Simulation summary

Compound, Symmetry, Method, Result
FeCl₂, C2/m, r2SCAN+U+rVV10, monolayer total magnetic moment 4 μB per formula unit; geometric thickness of one layer (without vdW radii) 2.77 angstrom; monolayer strain on release from the crystal 0.0 %; d_interlayer (bulk) 5.81 angstrom; min. interlayer contact length 3.68 angstrom
Mn₃FeCl₈, C2/m, r2SCAN+U+rVV10, monolayer total magnetic moment 19 μB per formula unit; geometric thickness of one layer (without vdW radii) 2.80 angstrom; monolayer strain on release from the crystal 0.0 %; d_interlayer (bulk) 5.82 angstrom; min. interlayer contact length 3.68 angstrom
MnTaS4, P2/m, r2SCAN+rVV10, monolayer total magnetic moment 3.87 μB per formula unit; geometric thickness of one layer (without vdW radii) 2.85 angstrom; monolayer strain on release from the crystal 0.0 %; d_interlayer (bulk) 5.76 angstrom; min. interlayer contact length 3.54 angstrom
PuPS₄, P1̄, r2SCAN+rVV10, monolayer total magnetic moment 5 μB per formula unit; geometric thickness of one layer (without vdW radii) 5.33 angstrom; d_interlayer (bulk) 6.84 angstrom; min. interlayer contact length 3.57 angstrom